When La₃Si₃Cl₂ in #12 is calculated with r2SCAN+rVV10, the cell volume is 807.7 Å³, the number of atoms in the cell is 32 and the volume per atom is 25.24 Å³.
We ran GGA-PBEsol on NiPtGeSi in #6 and found that its volume of the conventional unit cell is 112.0 Å³ and its number of atoms in the cell is 8.
When PrHgTl in P-62m is calculated with r²SCAN, the volume of the conventional unit cell is 248.0 Å³ and the number of formula units Z is 3.
We ran r2SCAN+rVV10 on Pt₄VNb in #47 and found that its unit-cell volume is 90.42 Å³ and its number of formula units Z is 1.
When Ta10VCr in C2/m is calculated with HSE06, the unit-cell volume (24 atoms) is 413.3 Å³ and the volume per atom is 17.22 Å³.
We ran GGA-PBEsol on Mg₄CsN₂As in #123 and found that its unit-cell volume (8 atoms) is 159.1 Å³.
We ran GGA-PBEsol on fluorite-type barium dichloride and found that its conventional cell volume is 376.9 Å³ and its number of formula units Z is 4.
We ran GGA-PBEsol on WTiBaO₆ in #149 and found that its unit-cell volume (Z = 1) is 131.4 Å³ and its volume per atom is 14.60 Å³.